DFT results

Formula  Space group  Method  Remark  Result
LaRh2B2C  I4/mmm, tetragonal  r²SCAN  -  conventional cell volume (Z = 2) 155.5 Å³
YPdCuSn2  I-4m2  r²SCAN  -  unit cell volume (10 atoms) 211.9 Å³; volume per atom 21.19 Å³
Mg5Y  P4/mmm, tetragonal  MEAM (force field)  doubtful: it relaxed to a cell whose proportions differ from the given one's by over 8%  unit-cell volume 144.2 Å³; number of atoms in the cell 6
YNbP  Pnma, orthorhombic  r²SCAN  -  unit-cell volume (Z = 4) 230.0 Å³; volume per atom 19.17 Å³